Simulation summary

r2SCAN+rVV10 predicts that glassy Si0.35Hf0.34La0.31O1.144N0.467 (remark: a learned potential made the glass) has a phonon entropy S_ph (T = 300 K) of 2.36 k_B per atom and a ZPE of 76.5 meV atom⁻¹. r2SCAN+rVV10 predicts that amorphous Si78B22 oxynitride with 16% N (remark: a learned potential made the glass) has a phonon entropy S_ph (T = 300 K) of 1.53 k_B per atom and a ZPE of 111 meV atom⁻¹. r2SCAN meta-GGA predicts that a-Co50Fe21Al17Nb12 (remark: a learned potential made the glass; some cells are partly ordered) has a phonon entropy S_ph (T = 300 K) of 3.52 k_B per atom and a ZPE of 38.0 meV atom⁻¹. r2SCAN+rVV10 gives glassy 87SiO2-13ZrO2 (mol%) (remark: a learned potential made the glass; the cells have voids) a phonon entropy S_ph (T = 300 K) of 1.82 k_B per atom and a ZPE of 99.9 meV atom⁻¹. r2SCAN+rVV10 predicts that glassy Si50N50 (3.029 g/cc) (remark: a learned potential made the glass) has a phonon entropy S_ph (T = 300 K) of 1.32 k_B per atom and a ZPE of 103 meV atom⁻¹. r2SCAN+rVV10 predicts that glassy Ag6Te87Se7 (remark: a learned potential made the glass) has a phonon entropy S_ph (T = 300 K) of 6.22 k_B per atom and a ZPE of 16.0 meV atom⁻¹. r2SCAN+rVV10 gives glassy 85HfO2-15BaO (mol%) (remark: a learned potential made the glass) a phonon entropy S_ph (T = 300 K) of 2.66 k_B per atom and a ZPE of 64.0 meV atom⁻¹. r2SCAN+rVV10 predicts that amorphous Bi55Te45 oxide (remark: a learned potential made the glass) has a phonon entropy S_ph (T = 300 K) of 3.32 k_B per atom and a ZPE of 54.3 meV atom⁻¹. r2SCAN+rVV10 predicts that glassy Si13C43N15H29 (1.940 g/cc) (remark: a learned potential made the glass) has a phonon entropy S_ph (T = 300 K) of 0.953 k_B per atom and a ZPE of 185 meV atom⁻¹. r2SCAN meta-GGA gives a-Zr51Y49 (remark: a learned potential made the glass; some cells are partly ordered) a phonon entropy S_ph (T = 300 K) of 5.15 k_B per atom and a ZPE of 21.4 meV atom⁻¹. r2SCAN+rVV10 gives amorphous Ge16Sb16Se68 (remark: a learned potential made the glass) a phonon entropy S_ph (T = 300 K) of 5.08 k_B per atom and a ZPE of 25.8 meV atom⁻¹. r2SCAN+rVV10 predicts that glassy Si31C43H26 (2.373 g/cc) (remark: a learned potential made the glass) has a phonon entropy S_ph (T = 300 K) of 0.972 k_B per atom and a ZPE of 157 meV atom⁻¹. r2SCAN+rVV10 gives glassy 55Ta2O5-35.7TiO2-9.3BaO (mol%) (remark: a learned potential made the glass) a phonon entropy S_ph (T = 300 K) of 2.45 k_B per atom and a ZPE of 71.3 meV atom⁻¹. r2SCAN meta-GGA gives a-Zr70B30 (remark: a learned potential made the glass) a phonon entropy S_ph (T = 300 K) of 3.52 k_B per atom and a ZPE of 45.5 meV atom⁻¹. r2SCAN meta-GGA gives a-Fe67B25P8 (remark: a learned potential made the glass) a phonon entropy S_ph (T = 300 K) of 2.80 k_B per atom and a ZPE of 53.5 meV atom⁻¹. r2SCAN+rVV10 predicts that amorphous Ge5S50Te45 (remark: a learned potential made the glass) has a phonon entropy S_ph (T = 300 K) of 4.91 k_B per atom and a ZPE of 29.8 meV atom⁻¹. r2SCAN+rVV10 gives glassy 76.5HfO2-16.7Al2O3-6.8La2O3 (mol%) (remark: a learned potential made the glass) a phonon entropy S_ph (T = 300 K) of 2.31 k_B per atom and a ZPE of 71.5 meV atom⁻¹. r2SCAN+rVV10 predicts that glassy 66.7SiO2-33.3Ta2O5 (mol%) (remark: a learned potential made the glass) has a phonon entropy S_ph (T = 300 K) of 2.09 k_B per atom and a ZPE of 87.3 meV atom⁻¹. r2SCAN+rVV10 predicts that glassy Zr0.58Hf0.27La0.15O1.216N0.473 (remark: a learned potential made the glass) has a phonon entropy S_ph (T = 300 K) of 2.47 k_B per atom and a ZPE of 65.4 meV atom⁻¹. r2SCAN+rVV10 predicts that amorphous C52H48 at 1.716 g/cm³ (remark: a learned potential made the glass) has a phonon entropy S_ph (T = 300 K) of 0.669 k_B per atom and a ZPE of 236 meV atom⁻¹. r2SCAN+rVV10 predicts that glassy 69TiO2-14.9Nb2O5-16.1HfO2 (mol%) (remark: a learned potential made the glass) has a phonon entropy S_ph (T = 300 K) of 2.15 k_B per atom and a ZPE of 73.3 meV atom⁻¹. r2SCAN meta-GGA gives a-Fe71W15B14 (remark: a learned potential made the glass) a phonon entropy S_ph (T = 300 K) of 3.32 k_B per atom and a ZPE of 43.7 meV atom⁻¹. r2SCAN+rVV10 gives glassy Sb19Ge18Te63 (remark: a learned potential made the glass) a phonon entropy S_ph (T = 300 K) of 5.88 k_B per atom and a ZPE of 18.3 meV atom⁻¹. r2SCAN+rVV10 gives glassy 46.8Ta2O5-33.3Y2O3-19.8SiO2 (mol%) (remark: a learned potential made the glass) a phonon entropy S_ph (T = 300 K) of 2.39 k_B per atom and a ZPE of 71.9 meV atom⁻¹. r2SCAN+rVV10 predicts that amorphous Hf54Si33Al13 oxide (remark: a learned potential made the glass) has a phonon entropy S_ph (T = 300 K) of 2.14 k_B per atom and a ZPE of 82.4 meV atom⁻¹. r2SCAN+rVV10 gives glassy 47.1Ta2O5-52.9MgO (mol%) (remark: a learned potential made the glass) a phonon entropy S_ph (T = 300 K) of 2.35 k_B per atom and a ZPE of 72.0 meV atom⁻¹. r2SCAN+rVV10 gives amorphous Zr67Ti33 oxide (remark: a learned potential made the glass) a phonon entropy S_ph (T = 300 K) of 2.16 k_B per atom and a ZPE of 70.7 meV atom⁻¹. r2SCAN+rVV10 predicts that glassy 50SiO2-19Nb2O5-31GeO2 (mol%) (remark: a learned potential made the glass; the cells have voids) has a phonon entropy S_ph (T = 300 K) of 2.08 k_B per atom and a ZPE of 87.1 meV atom⁻¹. r2SCAN+rVV10 predicts that glassy 62.5ZnO-33.3SnO2-4.2Al2O3 (mol%) (remark: a learned potential made the glass) has a phonon entropy S_ph (T = 300 K) of 2.56 k_B per atom and a ZPE of 64.6 meV atom⁻¹. r2SCAN+rVV10 predicts that amorphous C51Si49 at 2.469 g/cm³ (remark: a learned potential made the glass; the glass is under strong stress) has a phonon entropy S_ph (T = 300 K) of 1.37 k_B per atom and a ZPE of 95.8 meV atom⁻¹. r2SCAN+rVV10 gives glassy 32.6Ga2O3-39.4SnO2-18.9In2O3-9.1WO3 (mol%) (remark: a learned potential made the glass) a phonon entropy S_ph (T = 300 K) of 2.44 k_B per atom and a ZPE of 68.5 meV atom⁻¹. r2SCAN+rVV10 predicts that glassy 58GeO2-42SiO2 (mol%) (remark: a learned potential made the glass) has a phonon entropy S_ph (T = 300 K) of 2.07 k_B per atom and a ZPE of 89.9 meV atom⁻¹.